Calculated properties

Q: What does PBEsol give for Cu3TaSe4 in P-43m?
A: The theoretical min. direct gap is 1.968 eV.

Q: What does HSE06 give for LiCa2AuP2 in Pnma?
A: The theoretical Eg is 1.08 eV.

Q: What does r²SCAN+rVV10 give for K2(OH)Br in P21/m?
A: The E_form is -1.68 eV atom⁻¹.

Q: What does r²SCAN give for Sr2SiSeS3 in P2_1 (remark: without LO-TO splitting)?
A: The highest phonon wavenumber at q = 0 (without LO–TO splitting) is 532 cm-1.

Q: What does r²SCAN give for MgCdS2 in P213?
A: The mean atomic volume is 22.0 Å³/atom.

Q: What does PET-OMat-S (machine-learned potential) give for ordered Sc0.5Ga0.5BN2 in P-42m?
A: The mean atomic volume is 9.2 Å³/atom.

Task: estimate the PET-OMAD-S (machine-learned potential) result for TiAgGa2 in P4/mmm.
Answer: E_form -0.33 eV atom⁻¹

Q: What does r²SCAN give for Li6AuZn in Pm-3 (species: O2)?
A: The energy release (−ΔE) on reactive uptake of O2 is 11.89 eV per molecule and the gravimetric O2 uptake in the first step is 3.3 %.

Task: estimate the PBEsol result for AgAl in P2_13 (on the lattice of PdAl).
Answer: nearest-neighbor distance averaged over all atoms 2.537 angstrom and Ag-site bond length averaged over the 13 nearest neighbours 2.780 angstrom

Task: estimate the the study of a defect (r²SCAN+rVV10, against HSE06's band edges, with one trapped carrier's self-interaction removed) result for a Tl-for-Pb substitution (TlPb) in PbThI6 in P2_1/m.
Answer: defect formation enthalpy at mid-gap EF under the growth conditions most favourable to the defect 0.53 eV, peak emission energy Eem 1.52 eV and classical carrier capture barrier ΔEb 0.69 eV

Q: What does r²SCAN give for Cu3Mg4HfO12 in Im-3 (remark: the magnetic order is undecided)?
A: The largest atomic magnetic moment is 0.26 μB, the magnetisation μ0M is 0.18 T and the energy by which FM order is favored over the best competing order is 3 meV per magnetic atom.

Task: estimate the HSE06 result for CsGeF3 in R3m.
Answer: theoretical Eg 5.03 eV

Q: What does r²SCAN+rVV10 give for TlPbSnTe3 in P3m1?
A: The mean atomic volume is 32.9 Å³/atom.

Q: What does r²SCAN+rVV10 give for Cs4CoSe2I2 in Immm?
A: The mean atomic volume is 41.8 Å³/atom.

Q: What does r²SCAN give for Nb2W2Fe3 in P6/mmm?
A: The theoretical density is 11.79 g/cm³, the energy relative to competing phases is 71 meV per atom, the atomization energy per atom is 6.08 eV atom⁻¹ and the D(EF) is 0.75 per eV per atom.

Task: estimate the PW91 result for LaYS2 in P4/mmm (remark: doubtful: it includes the strain energy of another functional's geometry).
Answer: LaS–YS mixing energy (Fm-3m endmembers as reference) 46.63 meV per atom

Q: What does HSE06 give for phenakite-type LiAlGeO4?
A: The theoretical Eg is 5.97 eV.

Q: What does r²SCAN+rVV10, averaged at 300 K give for Pb2AuI7 in P-1?
A: The avg. mh* is 1.29 mₑ.

Task: estimate the PET-MAD-S 1.6 (machine-learned potential) result for VAl5 in R-3c (+2% biaxial strain in the (0001) plane).
Answer: mean atomic volume 15.4 Å³/atom

Task: estimate the r²SCAN+rVV10 result for RbTlIn3Br5 in P1.
Answer: theoretical density 5.41 g/cm³ and atomization energy per atom 2.86 eV atom⁻¹

Task: estimate the PBE+D3 result for an atomically thin sheet of LaOBiS2 in P4/nmm (2 layers).
Answer: cleaving energy 0.75 J/m^2

Q: What does r²SCAN give for CaCO3 in P6_322?
A: The theoretical Eg is 5.04 eV.

Task: estimate the PBE result for an atomically thin sheet of SnZrS2Te2 (-0.75% biaxial strain in its plane).
Answer: nearest-neighbor distance averaged over all atoms 2.677 angstrom, thickness between the outermost atoms 3.351 angstrom, minimum first-shell coordination distance d_min of S 2.493 angstrom and maximum distance from S to its first-shell neighbors 2.774 angstrom

Q: What does r²SCAN+U give for CdFeF4 in I4_1?
A: The largest atomic magnetic moment is 3.44 μB, the magnetisation μ0M is 0.00 T and the energy by which FM order is favored over the best competing order is -3 meV per magnetic atom.